Crystal  Symmetry  Method  Remark  Result
TiTaPd  No. 129  r2SCAN  -  distance to the convex hull 50 meV/atom; E_coh 5.90 eV/atom; density of states at the Fermi level 0.73 per eV per atom; bare linear specific-heat coefficient γb 5.13 mJ/(mol K²); crystal density 11.37 g cm⁻³; formation energy with SOC -0.322 eV/atom
CaMnNb₂N₄  No. 63  r2SCAN  -  distance to the convex hull 59 meV/atom; E_coh 5.79 eV/atom; density of states at the Fermi level 0.06 per eV per atom; bare linear specific-heat coefficient γb 1.12 mJ/(mol K²); crystal density 6.08 g cm⁻³
V6MoIr  Amm2  r2SCAN  -  distance to the convex hull 4 meV/atom; E_coh 5.42 eV/atom; density of states at the Fermi level 0.77 per eV per atom; bare linear specific-heat coefficient γb 14.48 mJ/(mol K²); crystal density 9.14 g cm⁻³; formation energy with SOC -0.329 eV/atom
Dy₂Pt₇In₁₆  No. 65  r2SCAN  4f levels left out  distance to the convex hull 8 meV/atom; density of states at the Fermi level 0.40 per eV per atom; bare linear specific-heat coefficient γb 23.8 mJ/(mol K²); crystal density 10.8 g cm⁻³; formation energy with SOC -0.639 eV/atom
Rb₃Li₂ZnF₉  No. 164  r2SCAN  -  distance to the convex hull 36 meV/atom; E_coh 3.56 eV/atom; density of states at the Fermi level 0.49 per eV per atom; bare linear specific-heat coefficient γb 17.4 mJ/(mol K²); crystal density 3.96 g cm⁻³
CuMnPtS₄  No. 74  r2SCAN  -  distance to the convex hull 0.0 meV/atom; E_coh 4.14 eV/atom; density of states at the Fermi level 0.08 per eV per atom; bare linear specific-heat coefficient γb 1.33 mJ/(mol K²); crystal density 5.96 g cm⁻³; formation energy with SOC -0.620 eV/atom
MnFe₃P₂  No. 26  r2SCAN  -  distance to the convex hull 27 meV/atom; E_coh 4.40 eV/atom; density of states at the Fermi level 0.55 per eV per atom; bare linear specific-heat coefficient γb 7.74 mJ/(mol K²); crystal density 6.95 g cm⁻³
ZrFePH  P4/nmm  r2SCAN  -  distance to the convex hull 90 meV/atom; E_coh 4.80 eV/atom; density of states at the Fermi level 0.34 per eV per atom; bare linear specific-heat coefficient γb 3.20 mJ/(mol K²); crystal density 6.62 g cm⁻³
Y₄Ag₃Sn  No. 139  r2SCAN  -  distance to the convex hull 47 meV/atom; E_coh 4.00 eV/atom; density of states at the Fermi level 0.60 per eV per atom; bare linear specific-heat coefficient γb 11.28 mJ/(mol K²); crystal density 6.72 g cm⁻³; formation energy with SOC -0.457 eV/atom
ScFeGe2  Pbam  r2SCAN  -  distance to the convex hull 9 meV/atom; E_coh 4.59 eV/atom; density of states at the Fermi level 0.44 per eV per atom; bare linear specific-heat coefficient γb 4.12 mJ/(mol K²); crystal density 6.50 g cm⁻³
Sr₃Pd₁₆O₃₂  No. 2  r2SCAN  -  distance to the convex hull 15 meV/atom; E_coh 3.99 eV/atom; density of states at the Fermi level 0.28 per eV per atom; bare linear specific-heat coefficient γb 33.1 mJ/(mol K²); crystal density 6.73 g cm⁻³
Sc₃Pd₄Ga₂  No. 12  r2SCAN  -  distance to the convex hull 85 meV/atom; E_coh 4.61 eV/atom; density of states at the Fermi level 0.46 per eV per atom; bare linear specific-heat coefficient γb 9.81 mJ/(mol K²); crystal density 7.39 g cm⁻³